{"formula": "Mn3As", "sg": "Pm-3n", "xc": "r²SCAN", "volume of the conventional unit cell [Å³]": 113.9, "number of atoms in the cell": 8, "volume per atom [Å³]": 14.24}
{"formula": "Sr2Cu2GeSi", "sg": "#99", "xc": "optPBE-vdW", "volume of the conventional unit cell [Å³]": 135.5, "number of atoms in the cell": 6}